SrTa6O16 in Amm2 / r2SCAN / unit cell volume: 592.5 Å³ / number of formula units Z: 2
RuCuP in F-43m / LDA / unit cell volume (12 atoms): 156.2 Å³ / volume per atom: 13.02 Å³
MoFe2ScN in P4/mmm / PBEsol (remark: not the ground state) / unit cell volume (Z = 1): 61.21 Å³
FeIn24Si11S36 in P1 / r²SCAN+rVV10 / unit cell volume (72 atoms): 1798 Å³ / volume per atom: 24.97 Å³
MgZnS2 in R3m / r²SCAN+rVV10 / unit cell volume (hexagonal axes): 250.2 Å³ / number of formula units Z: 3
Al3GaSe4 in I-42m / PET-OMat-S (machine-learned potential) / unit cell volume: 378.9 Å³ / number of formula units Z: 2
anhydrous lithium hydroxide in P4/nmm / vdW-DF-cx / unit cell volume (6 atoms): 55.02 Å³
PdNiSi in F-43m / PET-OMat-S (machine-learned potential) / unit cell volume: 175.2 Å³ / number of formula units Z: 4
HP1-silicon(IV) sulfide in P2_1/c / MACE-MPA-0+D3(BJ) (machine-learned potential) / unit cell volume: 278.4 Å³ / number of formula units Z: 4
K2H7P3O9 in P-1 / r2SCAN / unit cell volume (Z = 2): 525.0 Å³
Rb2NaAs in P6_3/mmc / PBEsol / unit cell volume: 280.6 Å³ / number of formula units Z: 2 / volume per atom: 35.07 Å³
Ir2Sb5O12 in C2/m / SevenNet-0 (machine-learned potential) / unit cell volume: 525.3 Å³ / number of formula units Z: 2